Calculated properties

GeBrCl (space group Pnma) by r2SCAN+rVV10 => density 3.71 g/cm³, cohesive energy 3.03 eV/atom
ZrCu2Rb2S4 (space group P42/mcm) by r²SCAN => density 3.91 g/cm³, energy above competing phases 50 meV/atom, cohesive energy 4.22 eV/atom
Sn2Mo2S5Se3 (space group Cm) by rev-vdW-DF2 => density 5.054 g/cm³, mean distance to the nearest neighbour 2.470 Å, lattice constant a 24.06 Å, lattice constant b 3.494 Å, lattice constant c 6.682 Å, β of the conventional cell 104.8 °
AgRa2O3 (space group C2/m) by r²SCAN => density 8.53 g/cm³, energy above competing phases -57 meV/atom, cohesive energy 4.29 eV/atom
LiPdCuSi (space group F-43m) by r²SCAN => density 6.92 g/cm³, cohesive energy 3.99 eV/atom, states at Fermi level 0.30 per eV per atom
ThPt5Ge (space group R-3m) by r²SCAN => density 17.03 g/cm³, energy above competing phases 31 meV/atom, cohesive energy 6.27 eV/atom, states at Fermi level 0.30 per eV per atom
InSiSe3 (space group P21/c) by r2SCAN+rVV10 => density 5.00 g/cm³, energy above competing phases 61 meV/atom, cohesive energy 3.67 eV/atom
Rh2Os2Lu5La (space group P4/mmm) by r²SCAN => density 12.34 g/cm³, energy above competing phases 37 meV/atom, cohesive energy 5.83 eV/atom, states at Fermi level 0.55 per eV per atom
AcLaO2F2 (space group P-4m2) by r²SCAN => density 7.23 g/cm³, energy above competing phases 51 meV/atom, cohesive energy 6.58 eV/atom
PbBrCl (lead bromochloride) (space group P4/nmm) by r²SCAN => density 5.934 g/cm³, mean distance to the nearest neighbour 2.909 Å, lattice constant a 4.924 Å, mean distance from the Br site to its 4 nearest neighbours 3.083 Å
AgTlS2 (space group Pna21) by r2SCAN+rVV10 => density 6.18 g/cm³, energy above competing phases 24 meV/atom, cohesive energy 3.12 eV/atom
Pt3Cu2Zn (space group Immm) by r²SCAN => density 15.74 g/cm³, energy above competing phases 7 meV/atom, cohesive energy 4.72 eV/atom, states at Fermi level 0.38 per eV per atom
fluorite-type scandium dihydride by r²SCAN => density 2.88 g/cm³, energy above competing phases -33 meV/atom, states at Fermi level 0.22 per eV per atom; vs observed: density = 2.851 g/cm³ (CaF2 type, 298 K)
FeOBr (iron oxybromide) (space group Pmmn) by r2SCAN+U+rVV10 => density 4.66 g/cm³, energy above competing phases 16 meV/atom
BeTa2 (space group I4/mcm) by PBE => density 13.78 g/cm³, energy above competing phases -15 meV/atom, cohesive energy 6.83 eV/atom, states at Fermi level 0.69 per eV per atom
VYGe3 (space group P63/mmc) by PBE => density 6.42 g/cm³, energy above competing phases 59 meV/atom, cohesive energy 4.61 eV/atom, states at Fermi level 0.39 per eV per atom